Calculated properties

cobalt monogermanide (Pnma)
functional: HSE06
volume: 12.6 Å³ per atom

ordered Hg0.8Cd0.2Se (I-4m2)
functional: HSE06+D3
volume: 28.1 Å³ per atom

La3Rh7Ge2 (R-3m)
functional: r2SCAN
volume: 18.2 Å³ per atom

Hf-Ti-Sn compound HfTi6Sn4 (R-3m)
functional: r2SCAN
volume: 19.4 Å³ per atom

Fr2Pb(NO3)2Cl2 (I4_1/amd)
functional: r2SCAN
volume: 21.2 Å³ per atom

Hf4N3O (Cmmm)
functional: AM05
volume: 11.5 Å³ per atom

barium magnesium fluoride (BaMgF2) (R-3m)
functional: PET-MAD-S 1.6 (machine-learned potential)
volume: 23.7 Å³ per atom

CaPt2GaPb (P4/nmm), -2.4% biaxial strain in the (001) plane
functional: PBEsol
volume: 20.3 Å³ per atom

Ge4SSe2Te (P4/mmm)
functional: PBEsol
volume: 22.1 Å³ per atom

HfVSe3Te (Pm), non-spin-polarized
functional: rev-vdW-DF2
volume: 23.3 Å³ per atom

AuSbCl6 (P-1)
functional: r2SCAN+rVV10
volume: 26.8 Å³ per atom

NaCuSe3 (C2/c)
functional: r2SCAN
volume: 23.5 Å³ per atom